Computed values

Q: What does PBEsol give for rhombohedral ordered ZnSe0.5Te0.5 [R3m]?
A: The lowest optical-branch frequency at the BZ center (negative for an imaginary mode) is 45.26 cm^-1, the mean linear thermal expansivity at room temperature is 8.371 ppm/°C, the linear thermal expansion coefficient perpendicular to the c axis at room temperature is 9.038 ppm/°C, the CTE ∥ c at room temperature is 7.037 ppm/°C, the heat-capacity-weighted average of the mode Grüneisen parameters at room temperature is 0.897 and the C_p(300 K) is 48.08 J/(mol K).

Task: estimate the PET-OMAD-S (machine-learned potential) result for HgAl2S4 [I-4].
Answer: lowest optical-branch frequency at the BZ center (negative for an imaginary mode) 63.60 cm^-1, mean linear thermal expansivity at room temperature 8.385 ppm/°C, heat-capacity-weighted average of the mode Grüneisen parameters at room temperature 0.606, C_p(300 K) 152.74 J/(mol K) and S(298.15 K) 204.54 J/(mol K)